Calculated properties

crystal	space group	system	method	remark	result
TiMoAs₂	Pmc2₁	-	r2SCAN	-	ΔH_f -0.7 eV/atom
Pt₂Fe₅Pd₃	P2/m	-	HSE06	-	magnetic moment 1.9 μ_B/atom
BaSrAuSb	F4̄3m	-	r2SCAN+rVV10	-	atomic volume 32 Å^3/atom
Pnma CuSbS2(001) on P21/c Ba2TiO4(001)	-	-	r2SCAN+rVV10	-	work of separation 0.638 J m-2; smallest cross-interface atomic separation 1.93 angstrom; interface dipole potential step ΔV 1.65 eV
Y₄MgSe₅	I4/m	-	r2SCAN	-	R(450 nm) 9 %; R(550 nm) 48 %; R(633 nm) 61 %; R(650 nm) 63 %
Nb8Fe7IrSb8	R3m	-	PBEsol+DMFT at 600 K with a fixed double counting, paramagnetic	-	DMFT bandgap E_g in the PM phase 0.0 eV; mass renormalisation factor within DMFT 1.22; γ per formula unit (DMFT) 34.6 mJ/(mol K²); maximum instantaneous local moment along a single axis (DMFT) 1.74 μB; long-time local moment from DMFT 0.21 μB
iron(III) oxyfluoride	P4₁2₁2	-	r2SCAN	not the ground state	atomic volume 11 Å^3/atom
Sc₂PdAl	Fm3̄m	-	r2SCAN	-	unscreened plasma energy of the conduction electrons 4.99 eV; energy of the lowest-lying plasmon 12.87 eV; α_s (opaque sample) 48 %; visible transmittance T_vis at a film thickness of 10 nm 43 %; average imaginary part of the interband relative permittivity (800–2500 nm) 9.4
BiMoO4	Cmcm	-	r2SCAN+U	-	atomic volume 14 Å^3/atom
Ca₂Zn₄GaAl₃	P4̄m2	-	r2SCAN	-	volume-normalized absorption cross section of a small nanosphere in water (400–700 nm) 13 μm²/μm³; volume-normalized absorption cross section of a small nanosphere in water (700–1350 nm) 7.4 μm²/μm³
Na₂PdIn₈	P4/mmm	-	r2SCAN	-	spectral width of the hyperbolic regime 0.00 eV; average imaginary part of the interband relative permittivity (800–2500 nm) 61
delafossite AgInO2	R-3m	electrons	HSE06 + SOC	-	peak relaxation-time-normalized power factor at 300 K 2.4 ×10¹⁰ W/(m K² s); peak relaxation-time-normalized power factor at 600 K 6.7 ×10¹⁰ W/(m K² s); peak relaxation-time-normalized power factor at 900 K 12 ×10¹⁰ W/(m K² s)